Computed values

When SnMnBaSb in Cmcm, no. 63 is calculated with MACE-MPA-0 (machine-learned potential), the cell volume (Z = 4) is 466.1 Å³ and the volume per atom is 29.13 Å³.
When Co2Cs2O5 in R-3m, no. 166 is calculated with r²SCAN+rVV10, the cell volume (hexagonal axes, 27 atoms) is 617.2 Å³.
When SnMg4As4 in P-43m, no. 215 is calculated with r²SCAN+rVV10, the cell volume (Z = 1) is 227.3 Å³.
When Al2In3P3Sb2 in R3m, no. 160 is calculated with PET-OMat-S (machine-learned potential), the cell volume (hexagonal axes) is 833.9 Å³ and the number of formula units Z is 3.